Simulation summary

compound & space group & method & result \\
\hline
monoclinic Fe1 Ni3 Pd4 & No. 12 & r2SCAN meta-GGA & electrons per atom (filled shells, Fe 3d) 6.4; band centre from the Fermi level (filled shells, Fe 3d) -3.79 eV; electrons per atom (filled shells, Ni 3d) 8.8; band centre from the Fermi level (filled shells, Ni 3d) -1.91 eV; electrons per atom (filled shells, Pd 4d) 9.3; band centre from the Fermi level (filled shells, Pd 4d) -3.36 eV \\
monoclinic Cl1 Mn3 Na2 O14 P4 Rb1 & No. 15 & r2SCAN+U & electrons per atom (filled shells, Rb 4p) 6.0; band centre from the valence band top (filled shells, Rb 4p) -9.89 eV; electrons per atom (filled shells, Mn 3d) 5.2; band centre from the valence band top (filled shells, Mn 3d) -2.25 eV; electrons per atom (filled shells, P 3p) 1.1; band centre from the valence band top (filled shells, P 3p) -6.30 eV \\
orthorhombic Ag1 Al1 Zr2 & No. 47 & r2SCAN meta-GGA & electrons per atom (filled shells, Zr 4d) 3.2; band centre from the Fermi level (filled shells, Zr 4d) -1.61 eV; electrons per atom (filled shells, Ag 4d) 9.7; band centre from the Fermi level (filled shells, Ag 4d) -5.21 eV; electrons per atom (filled shells, Al 3p) 2.4; band centre from the Fermi level (filled shells, Al 3p) -2.45 eV \\
rhombohedral C1 Sb1 V2 & No. 166 & r2SCAN meta-GGA & electrons per atom (filled shells, V 3d) 3.9; band centre from the Fermi level (filled shells, V 3d) -2.46 eV; electrons per atom (filled shells, C 2p) 3.4; band centre from the Fermi level (filled shells, C 2p) -4.34 eV; electrons per atom (filled shells, Sb 5s) 1.7; band centre from the Fermi level (filled shells, Sb 5s) -9.90 eV \\
tetragonal Fe1 Mn3 & No. 139 & r2SCAN meta-GGA & electrons per atom (filled shells, Mn 3d) 5.6; band centre from the Fermi level (filled shells, Mn 3d) -3.11 eV; electrons per atom (filled shells, Fe 3d) 6.8; band centre from the Fermi level (filled shells, Fe 3d) -2.33 eV \\
AgMnF6 & P-1 & r2SCAN+U & electrons per atom (filled shells, Ag 4d) 9.3; band centre from the valence band top (filled shells, Ag 4d) -2.19 eV; electrons per atom (filled shells, Mn 3d) 4.6; band centre from the valence band top (filled shells, Mn 3d) -4.29 eV; electrons per atom (filled shells, F 2p) 5.6; band centre from the valence band top (filled shells, F 2p) -3.08 eV \\
tetragonal As1 Cr1 Mn2 N1 & No. 121 & r2SCAN meta-GGA & electrons per atom (filled shells, As 4p) 4.2; band centre from the Fermi level (filled shells, As 4p) -4.09 eV; electrons per atom (filled shells, N 2p) 4.4; band centre from the Fermi level (filled shells, N 2p) -5.64 eV \\
LiSH & Ama2 & r2SCAN meta-GGA & electrons per atom (filled shells, H 1s) 0.5; band centre from the valence band top (filled shells, H 1s) -4.28 eV; electrons per atom (filled shells, S 3p) 5.0; band centre from the valence band top (filled shells, S 3p) -1.77 eV \\
monoclinic Mn1 Na1 O7 P2 & No. 4 & r2SCAN+U & electrons per atom (filled shells, Mn 3d) 4.8; band centre from the valence band top (filled shells, Mn 3d) -3.61 eV; electrons per atom (filled shells, P 3p) 1.1; band centre from the valence band top (filled shells, P 3p) -5.91 eV; electrons per atom (filled shells, O 2p) 5.1; band centre from the valence band top (filled shells, O 2p) -3.59 eV \\
Y4GeN3 & P63/mmc & r2SCAN meta-GGA & electrons per atom (filled shells, Y 4d) 1.6; band centre from the Fermi level (filled shells, Y 4d) -3.16 eV; electrons per atom (filled shells, Ge 4s) 1.5; band centre from the Fermi level (filled shells, Ge 4s) -8.14 eV; electrons per atom (filled shells, Ge 4p) 2.8; band centre from the Fermi level (filled shells, Ge 4p) -2.01 eV \\
tetragonal Te2 Ti3 & No. 139 & r2SCAN+rVV10 & electrons per atom (filled shells, Ti 3d) 2.9; band centre from the Fermi level (filled shells, Ti 3d) -1.53 eV; electrons per atom (filled shells, Te 5s) 1.8; band centre from the Fermi level (filled shells, Te 5s) -12.07 eV; electrons per atom (filled shells, Te 5p) 4.4; band centre from the Fermi level (filled shells, Te 5p) -3.73 eV \\
Sr2VMoO6 & Cmmm & r2SCAN+U & electrons per atom (filled shells, V 3d) 3.0; band centre from the valence band top (filled shells, V 3d) -4.21 eV; electrons per atom (filled shells, Mo 4d) 3.8; band centre from the valence band top (filled shells, Mo 4d) -4.90 eV; electrons per atom (filled shells, O 2p) 5.1; band centre from the valence band top (filled shells, O 2p) -4.52 eV \\
tetragonal Cu1 Ge3 Ni12 & No. 123 & r2SCAN meta-GGA & electrons per atom (filled shells, Ni 3d) 8.9; band centre from the Fermi level (filled shells, Ni 3d) -2.03 eV; electrons per atom (filled shells, Cu 3d) 9.7; band centre from the Fermi level (filled shells, Cu 3d) -2.93 eV; electrons per atom (filled shells, Ge 4s) 1.5; band centre from the Fermi level (filled shells, Ge 4s) -9.85 eV \\
rhombohedral N4 Ta1 Zr3 & No. 166 & r2SCAN meta-GGA & electrons per atom (filled shells, Zr 4d) 2.5; band centre from the Fermi level (filled shells, Zr 4d) -4.37 eV; electrons per atom (filled shells, Ta 5d) 3.3; band centre from the Fermi level (filled shells, Ta 5d) -4.61 eV; electrons per atom (filled shells, N 2p) 4.1; band centre from the Fermi level (filled shells, N 2p) -5.77 eV \\
orthorhombic Ga1 Ge1 Ni4 & No. 26 & r2SCAN meta-GGA & electrons per atom (filled shells, Ni 3d) 8.9; band centre from the Fermi level (filled shells, Ni 3d) -1.99 eV; electrons per atom (filled shells, Ga 4s) 1.2; band centre from the Fermi level (filled shells, Ga 4s) -7.61 eV; electrons per atom (filled shells, Ga 4p) 2.5; band centre from the Fermi level (filled shells, Ga 4p) -4.22 eV \\
Zr7O11N2 & P1 & r2SCAN meta-GGA & electrons per atom (filled shells, Zr 4d) 1.8; band centre from the valence band top (filled shells, Zr 4d) -3.54 eV; electrons per atom (filled shells, O 2p) 4.9; band centre from the valence band top (filled shells, O 2p) -3.00 eV; electrons per atom (filled shells, N 2p) 4.2; band centre from the valence band top (filled shells, N 2p) -1.28 eV \\
orthorhombic In1 Nd1 Ni2 & No. 51 & r2SCAN meta-GGA & electrons per atom (filled shells, In 5p) 2.2; band centre from the Fermi level (filled shells, In 5p) -2.51 eV \\
triclinic C$_{12}$H$_{12}$BF$_{2}$N$_{3}$O & No. 2 & r2SCAN+rVV10 & electrons per atom (filled shells, O 2p) 4.6; band centre from the valence band top (filled shells, O 2p) -4.68 eV; electrons per atom (filled shells, N 2p) 3.6; band centre from the valence band top (filled shells, N 2p) -3.95 eV; electrons per atom (filled shells, F 2p) 5.5; band centre from the valence band top (filled shells, F 2p) -4.34 eV \\
orthorhombic Pd2 S2 Y7 & No. 44 & r2SCAN meta-GGA & electrons per atom (filled shells, Y 4d) 2.0; band centre from the Fermi level (filled shells, Y 4d) -1.85 eV; electrons per atom (filled shells, Pd 4d) 9.2; band centre from the Fermi level (filled shells, Pd 4d) -3.65 eV; electrons per atom (filled shells, S 3p) 4.7; band centre from the Fermi level (filled shells, S 3p) -4.97 eV \\
Sc2Mg & Cmcm & r2SCAN meta-GGA & electrons per atom (filled shells, Sc 3d) 2.0; band centre from the Fermi level (filled shells, Sc 3d) -0.86 eV \\
C16H19OP & P21 & r2SCAN+rVV10 & electrons per atom (filled shells, C 2p) 3.0; band centre from the valence band top (filled shells, C 2p) -3.78 eV; electrons per atom (filled shells, H 1s) 0.7; band centre from the valence band top (filled shells, H 1s) -4.82 eV; electrons per atom (filled shells, P 3p) 1.9; band centre from the valence band top (filled shells, P 3p) -4.39 eV \\
monoclinic Mn1 Ni1 P4 & No. 10 & r2SCAN meta-GGA & electrons per atom (filled shells, Mn 3d) 6.1; band centre from the Fermi level (filled shells, Mn 3d) -1.91 eV; electrons per atom (filled shells, Ni 3d) 8.7; band centre from the Fermi level (filled shells, Ni 3d) -3.09 eV; electrons per atom (filled shells, P 3p) 3.4; band centre from the Fermi level (filled shells, P 3p) -4.27 eV \\
Cu5Au5In2 & C2/m & r2SCAN meta-GGA & electrons per atom (filled shells, In 5p) 2.5; band centre from the Fermi level (filled shells, In 5p) -4.18 eV \\
Ce3Rh3Si2 & Pnma & r2SCAN meta-GGA & electrons per atom (filled shells, Si 3p) 2.7; band centre from the Fermi level (filled shells, Si 3p) -3.10 eV \\